DFT results

1. amorphous arsenic-tellurium-selenium (25 at.% As, 49 at.% Te and 26 at.% Se): r2SCAN+rVV10 (remark: a learned potential made the glass) vibrational entropy at 300 K 5.66 k_B per atom, zero-point energy 20.8 meV/atom
2. Cu$_3$SiSe$_4$ in No. 121: r2SCAN meta-GGA energy above hull 0.0 meV/atom, cohesive energy 3.67 eV/atom, states at Fermi level 0.69 per eV per atom, unenhanced Sommerfeld coefficient 12.96 mJ/(mol K²), density 5.41 g/cm³
3. NbSn3S8 in P-3m1, at 2 GPa: PBEsol+DMFT electronic heat capacity coefficient γ 17.65 mJ/(mol K²)
4. BaCaAl$_4$O$_8$ in No. 44: r2SCAN meta-GGA vibrational entropy (50 K) 15 J/(mol K), vibrational entropy (100 K) 59 J/(mol K), vibrational entropy (200 K) 155 J/(mol K), vibrational entropy (298 K) 241 J/(mol K), vibrational entropy (600 K) 438 J/(mol K), vibrational entropy (1000 K) 603 J/(mol K)
5. a-Al$_{21.6}$Hf$_{18.4}$O$_{41.4}$N$_{18.6}$: r2SCAN+rVV10 (remark: a learned potential made the glass) vibrational entropy at 300 K 2.02 k_B per atom, zero-point energy 79.8 meV/atom
6. amorphous Ga61In15Zn13Si11 oxide: r2SCAN+rVV10 (remark: a learned potential made the glass) vibrational entropy at 300 K 2.36 k_B per atom, zero-point energy 72.6 meV/atom
7. Ba$_3$BiZr$_2$O$_9$ in No. 164: r2SCAN meta-GGA energy above hull 50 meV/atom, cohesive energy 6.04 eV/atom, states at Fermi level 0.03 per eV per atom, unenhanced Sommerfeld coefficient 0.9 mJ/(mol K²), density 6.76 g/cm³, formation energy with spin-orbit coupling -2.979 eV/atom
8. CaNi$_3$(CO$_3$)$_4$ in No. 155: r2SCAN+U isochoric heat capacity (50 K) 40 J/(mol K), isochoric heat capacity (100 K) 130 J/(mol K), isochoric heat capacity (200 K) 244 J/(mol K), isochoric heat capacity (298 K) 308 J/(mol K), isochoric heat capacity (600 K) 410 J/(mol K), isochoric heat capacity (1000 K) 460 J/(mol K)